Computed values

Task: estimate the DFT (r2SCAN) result for cubic boron phosphide.
Answer: Frohlich mass (hole) 0.41 m0 and electron Fröhlich mass 0.36 m0

Q: What does DFT (r2SCAN) give for 6H-zinc sulfide?
A: The Frohlich mass (hole) is 0.86 m0 and the electron Fröhlich mass is 0.20 m0.

Task: estimate the DFT (r2SCAN) result for Cs2PdI2Cl4 (space group I4/mmm).
Answer: Frohlich mass (hole) 1.7 m0 and electron Fröhlich mass 0.36 m0